rVV10 run on matlockite-type PbBrF finished: single-crystal elastic constant C33 = 48.4 GPa, single-crystal elastic constant C44 = 19.6 GPa, single-crystal elastic constant C66 = 28.4 GPa
r2SCAN run on Cd2ZnLa3 (space group P4/mmm) finished: single-crystal elastic constant C33 = 61.14 GPa, single-crystal elastic constant C44 = 33.22 GPa, Drude ħω_p (rms average over x, y and z) = 3.460 eV, ab-plane unscreened plasma frequency = 3.405 eV, c-axis Drude plasma frequency = 3.568 eV, direction-averaged ρλ = 17.32 10⁻¹⁶ Ω m²
PBEsol run on K2CsOCl (space group P4/mbm) finished: single-crystal elastic constant C33 = 44.95 GPa, single-crystal elastic constant C44 = 8.48 GPa, polycrystalline Poisson's ratio ν (Hill average) = 0.259, polycrystalline longitudinal sound velocity = 3.389 km s⁻¹, shear sound speed (polycrystalline) = 1.932 km s⁻¹, Debye temperature derived from elastic moduli = 207.8 K
RPBE run on zinc-blende AlAs finished: single-crystal elastic constant C33 = 100 GPa, single-crystal elastic constant C44 = 50.4 GPa, single-crystal elastic constant C66 = 50.4 GPa [observed: C44 59.4 GPa (cubic, 298 K)]
HSE06 run on WZr4 (space group I4/m) finished: single-crystal elastic constant C33 = 210.2 GPa, single-crystal elastic constant C44 = 43.58 GPa, polycrystalline Poisson's ratio ν (Hill average) = 0.331, polycrystalline longitudinal sound velocity = 4.190 km s⁻¹, shear sound speed (polycrystalline) = 2.107 km s⁻¹, Debye temperature derived from elastic moduli = 252.0 K
PBEsol run on NbTa2O6 (space group P42/mnm) finished: single-crystal elastic constant C33 = 427.2 GPa, single-crystal elastic constant C44 = 99.83 GPa, polycrystalline Poisson's ratio ν (Hill average) = 0.313
PBEsol run on grossular (Al2Ca3Si3O12) finished: single-crystal elastic constant C33 = 307 GPa, single-crystal elastic constant C44 = 96.9 GPa, single-crystal elastic constant C66 = 96.9 GPa [observed: C44 102.9 GPa (grossular garnet, single crystal, 300 K)]
HSE06 run on YbCsS2 (space group P63/mmc) finished: single-crystal elastic constant C33 = 93.95 GPa, single-crystal elastic constant C44 = 24.55 GPa, polycrystalline Poisson's ratio ν (Hill average) = 0.247, polycrystalline longitudinal sound velocity = 3.902 km s⁻¹, shear sound speed (polycrystalline) = 2.262 km s⁻¹, Debye temperature derived from elastic moduli = 246.7 K